DFT results

mullite-type Bi$_2$Fe$_2$Al$_2$O$_9$ / DFT-r2SCAN / net moment per formula unit 0.00 μB
ZrPtGe (Pnma) / DFT-r2SCAN / net moment per formula unit 0.00 μB
tetragonal Zr$_3$Ge (#82) / DFT-r2SCAN / net moment per formula unit 0.00 μB
tetragonal Cd$_2$NiO$_4$ (#91) / r²SCAN+U / net moment per formula unit 0.00 μB
orthorhombic Ti$_3$NbMn$_4$ (#47) / DFT-r2SCAN / net moment per formula unit 2.42 μB
orthorhombic LuHfNb$_3$W$_3$O$_{20}$ (#35) / r²SCAN+rVV10 / net moment per formula unit 0.00 μB
trigonal Pt$_{13}$Ag$_2$Au$_3$B$_2$ (#157) / DFT-r2SCAN / net moment per formula unit 0.00 μB
cubic ZnMn$_2$Te$_4$ (#227) / DFT-PBE / net moment per formula unit 7.85 μB
monoclinic Na$_2$Ni$_3$ (#12) / SOGGA (remark: another spin order may be lower) / net moment per formula unit 1.06 μB
triclinic CdZnV$_2$O$_6$ (#2) / DFT-r2SCAN / net moment per formula unit 2.0 μB
VPtSe3Te (C2/m) / r²SCAN+rVV10 (remark: another spin order may be lower) / net moment per formula unit 1.37 μB
MnFeO3 (R3) / DFT-r2SCAN / net moment per formula unit 4.00 μB
SiTeSe (P21/c) / r²SCAN+D4 / net moment per formula unit 0.00 μB
orthorhombic Na$_2$EuInSb$_2$ (#26) / r²SCAN+rVV10 / net moment per formula unit 0.00 μB
BiCo2F9 (P321) / MS0 (remark: another spin order may be lower) / net moment per formula unit 7.97 μB
monoclinic WTe$_2$S$_2$O$_{15}$ (#9) / r²SCAN+D4 / net moment per formula unit 0.00 μB